Ca5YAu6 intermetallic (Immm, no. 71)
functional: r2SCAN
heat of formation: -0.84 eV per atom

ZrCu8In3 (R3m)
functional: r2SCAN
heat of formation: -0.12 eV per atom

Zr3PtPdNiCd3 (P-62m, no. 189)
functional: r2SCAN
heat of formation: -0.50 eV per atom

CsInSe2 (C2/c)
functional: rSCAN
remark: doubtful: it includes the strain energy of another functional's geometry
heat of formation: -1.09 eV per atom